compound, symmetry, theory, remark, result
Hf5S4, I4/m, PET-OMat-S (machine-learned potential), -, conventional cell volume (Z = 2) 349.8 Å³
Y2Rh2In, Immm, r²SCAN+rVV10, -, conventional cell volume (Z = 2) 210.1 Å³
cubic SrHfO3, -, PBE+U, -, conventional cell volume (Z = 1) 71.22 Å³; volume per atom 14.24 Å³
PdNiGe2, Pmn21, PBEsol, -, conventional cell volume 120.1 Å³; number of atoms in the cell 8; volume per atom 15.01 Å³
Ni4 Sc1 Ti1, F-43m, PET-OMat-S (machine-learned potential), -, conventional cell volume (24 atoms) 313.1 Å³
Na1 O6 Si1 Sr1 Ta1, F-43m, r2SCAN, -, conventional cell volume 429.6 Å³; number of formula units Z 4
Nb1 S2 Se2 Sn1, P3m1, PBE+D3(BJ), -, conventional cell volume (Z = 1) 127.5 Å³
CdVAsO6, P-1, PET-MAD-S 1.6 (machine-learned potential), -, conventional cell volume 215.5 Å³; number of formula units Z 2
Na2CoSi4O10, P-1, r²SCAN+U, -, conventional cell volume (34 atoms) 434.2 Å³
Nb1 Pd2, I4/mmm, PBEsol, -, conventional cell volume (6 atoms) 93.44 Å³; volume per atom 15.57 Å³
Au1 In4 Ni7, P2/m, r2SCAN, -, conventional cell volume 168.4 Å³; number of formula units Z 1
Rb1 S1 Tl1, C2/m, PBEsol, -, conventional cell volume (12 atoms) 412.2 Å³
Na3InCl6, R-3, LDA, -, conventional cell volume (hexagonal axes) 706.9 Å³; number of atoms in the cell 30
Au1 Bi1 Te2, Pnma, r²SCAN+rVV10, -, conventional cell volume (Z = 4) 520.6 Å³
Ca1 Hf2 P3, P-3m1, r2SCAN, -, conventional cell volume 118.6 Å³; number of atoms in the cell 6
Ca2 Mg1 S2 Te1, C2/c, r2SCAN, -, conventional cell volume (24 atoms) 587.5 Å³
Mn1 Mo3 Ru2, P4/mmm, MACE-MPA-0 (machine-learned potential), -, conventional cell volume (Z = 1) 85.81 Å³
I1 Sb1 Te1, C2/m, rVV10, -, conventional cell volume 443.0 Å³; number of atoms in the cell 12
ZrVP, Pnma, SevenNet-l3i5 (machine-learned potential), -, conventional cell volume 184.9 Å³; number of atoms in the cell 12
face-centered cubic Ru, -, PBE, -, conventional cell volume 55.36 Å³; number of atoms in the cell 4; volume per atom 13.84 Å³
GaGeH3CO3, P-1, r²SCAN+D4, -, conventional cell volume (Z = 2) 222.5 Å³
Mg1 Pd1 Pt1 Ti1, F-43m, WC, -, conventional cell volume (16 atoms) 247.0 Å³
Ga3Al2N3Sb2, R3m, r2SCAN, -, "conventional cell volume (hexagonal axes, Z = 3) 518.4 Å³"
Mg1 Si2, R-3m, PET-OMAD-S (machine-learned potential), -, conventional cell volume (hexagonal axes) 169.6 Å³; number of formula units Z 3; volume per atom 18.84 Å³
Cr1 Ni3 Se4 Tl2, P-4m2, SevenNet-0 (machine-learned potential), doubtful: it relaxed to a cell whose proportions differ from the given one's by over 8%, conventional cell volume (10 atoms) 205.3 Å³; volume per atom 20.53 Å³
Ba1 Cu2 Zn1, R-3m, r2SCAN, -, "conventional cell volume (hexagonal axes, 12 atoms) 267.5 Å³; volume per atom 22.29 Å³"
ordered Al0.75Ga0.25P0.25As0.75, Pmm2, PET-OMAD-S (machine-learned potential), -, conventional cell volume (8 atoms) 177.5 Å³
Zr3Ru3SiP2, P-62m, r2SCAN, -, conventional cell volume (9 atoms) 138.7 Å³
Na1 Pb4 S5, Immm, r²SCAN+rVV10, -, conventional cell volume (20 atoms) 497.4 Å³; volume per atom 24.87 Å³
C3 Nb1 Ta2, P-6m2, PBEsol, -, conventional cell volume 155.1 Å³; number of formula units Z 2
Mg2 S3 Te1 Zn2, Cm, PBEsol, -, conventional cell volume 367.8 Å³; number of formula units Z 2
Co6 Ge2 Sc3 U1, P3m1, PBEsol, -, conventional cell volume (12 atoms) 164.0 Å³; volume per atom 13.66 Å³